## ordered Ba$_{0.75}$Sr$_{0.25}$O (space group Cmmm, no. 65), native O interstitial (O$_\text{i}$), growth conditions giving the lowest defect formation energy
r2SCAN with HSE06 band edges results
remark: further charges may be stable
formation energy with Fermi level in mid gap: 0.83 eV

## Zr$_3$Au$_2$In (space group P4/mmm, no. 123)
DFT (r2SCAN) results
energy of formation: -0.50 eV per atom

## Li4Y3SbSe8 (space group R-3m)
DFT (r2SCAN) results
hole mass (in the ab plane): 0.51 m_e
hole mass (along c): 0.93 m_e

## Pd$_2$Au$_3$Sn$_2$ (space group C2/m, no. 12), 119Sn Mössbauer effect
DFT (r2SCAN) results
isomer shift against CaSnO3 or SnO2 (Sn): 2.01 mm/s
quadrupole splitting (Sn): 1.01 mm/s
field gradient Vzz (Sn): -12.1 ×10²¹ V/m²
field gradient's asymmetry (Sn): 0.23

## GaO (space group Immm), at 2 GPa
DFT (PBEsol) results
lowest optical phonon at the zone centre (negative if imaginary): 155.2 cm⁻¹
mean lattice thermal conductivity at 300 K: 17.11 W/(m K)
mean lattice thermal conductivity at 300 K with a single isotope of each element: 17.24 W/(m K)

## CaFe2O4-type SrIn$_2$O$_4$, under biaxial strain of -1.6% in the (001) plane
PBE0 results
calculated smallest direct gap: 4.387 eV
measured: unstrained SrIn2O4 (tunnel structure, Pnma): band gap = 3.6 eV

## BiSeO (space group I4/mmm, no. 139)
HSE12s results
calculated widest gap near the Fermi level: 1.040 eV
calculated gap between filled and empty levels: 1.040 eV

## amorphous Hf70Zn30 oxide
r2SCAN+rVV10 results
remark: a learned potential made the glass
electronic dielectric constant: 4.30
static dielectric constant: 18.9